DFT results

Ba$_2$La$_2$Se$_5$ (Cmcm, No. 63); r²SCAN+rVV10, harmonic; ratio of the lowest phonon gap's upper edge to its lower by r2SCAN with dispersion forces (1 if there is no gap): 1; zero-point energy by r2SCAN: 20.2 meV per atom; vibrational entropy at 298 K by r2SCAN: 392.4 J/(mol K)